Simulation summary

La2ScSi [No. 139] by PET-OMat, by thermodynamic integration -> melting temperature from a universal interatomic potential 1003 K, ΔH_fus (uMLIP) 42.4 kJ/mol, ΔV_fus/V from a universal MLIP 0.7 %
ordered ScP0.5As0.5 [No. 166] by DFT-PBEsol -> entropy at 298.15 K 52.72 J/(mol K)